DFT results

Compound & Space group & Case & Method & WGP extinction ratio at 248 nm [dB] & 248 nm transmittance as a wire-grid polarizer [%] \\
\hline
tetragonal La4SbTe7 & P-4m2, No. 115 & gap: HSE06, wavelength: 248, period: 100, width: 30, height: 150 & Meep, on PBEsol & 32.1 & 47 \\
orthorhombic Al2B2Co3 & Cmmm, No. 65 & gap: HSE06, wavelength: 248, period: 100, width: 30, height: 200 & Meep, on r2SCAN & 58.5 & 30 \\
tetragonal B2FeV2 & P4/mbm, No. 127 & - & Meep, on r2SCAN & 31.5 & 47 \\